Calculated properties

DFT-HSE06 gives Na4Zr3S14 [C2/c] a theoretical least direct gap of 2.43 eV.
When Nd2Zr2O7 (Fd-3m) is measured, the thermal conductivity is 1.6 W/(m K). Boltzmann equation in r²SCAN predicts that pyrochlore Nd2Zr2O7 (temperature: 300) has a mean lattice thermal conductivity in r2SCAN at 300 K of 1.62 W/(m K), a lattice thermal conductivity in its worst direction at 300 K by the Boltzmann equation in r2SCAN of 1.62 W/(m K), a ratio of the best direction's lattice thermal conductivity to the worst's at 300 K by the Boltzmann equation in r2SCAN of 1.00, a mean width of the phonons, as a share of their frequency, in r2SCAN at 300 K of 7.5 % and a share of the lattice thermal conductivity that is tunnelling between modes at 300 K by the Boltzmann equation in r2SCAN of 36 %.
DFT-PBEsol gives InAl2P2N [I-4m2] (remark: without LO-TO splitting) a highest zone-center phonon frequency of 484 cm⁻¹.
DFT-PBE gives U2Ir2SnGe3 [Immm] a formation energy of -0.4 eV per atom.
DFT-r2SCAN predicts that rock-salt SiC [Fm-3m] has a density of states within about 0.2 eV of the Fermi level of 0.106 states/eV per atom and an energy relative to the P63mc (form 1) structure of 838.9 meV/atom.
r²SCAN+rVV10 predicts that orthorhombic Li3AlF6 has a volume of 9 Å³ per atom.
DFT-HSE06 gives K2RuOsO6 [Fm-3m] a band gap by HSE06 of 0.50 eV.
r²SCAN's bands fitted to HSE06's (with spin-orbit coupling) predicts that SrAlGeH [P3m1] (temperature: 300, bands: hse06, carriers: holes, doping: 19) has a band gap of the bands used, in HSE06 with spin-orbit coupling of 1.16 eV.
DFT-PBEsol gives rock-salt TiN [Fm-3m] (+1% biaxial strain in the (110) plane, other dimensions held) a mean distance to the nearest neighbour of 2.113 Å, a shortest distance from Ti to its first shell of neighbours of 2.113 Å and a longest distance from Ti to its first shell of neighbours of 2.123 Å.
DFT-r2SCAN gives a (100) slab of HT-TiPtGe [Pnma] a surface energy of 1.9 J/m².
DFT-r2SCAN predicts that PbNiF8 [R-3] has a density of 5.97 g/cm³, an energy above competing phases of 42 meV/atom and a cohesive energy of 3.21 eV/atom.
DFT-PBE predicts that EuPt3In2 [P6/mmm] has a largest atomic moment of 6.79 μB, a magnetisation of 0.63 T, a size of the spin polarisation at Fermi level of 41 % and a lead of parallel spins over the best other order of 8 meV per magnetic atom.
DFT-r2SCAN gives LiNi2In [Fm-3m] a net magnetic moment of 0.1 μB per atom.
PET-MAD-S 1.6 (machine-learned potential) predicts that L11 PtCu (+3% biaxial strain parallel to (0001)) has a volume of 14 Å³ per atom.
DFT-PBE predicts that Ti2NiAs [R3m] has a volume of 16 Å³ per atom.
r²SCAN+rVV10 predicts that CsGaSe2-mC16 [C2/c] has a volume of 33 Å³ per atom.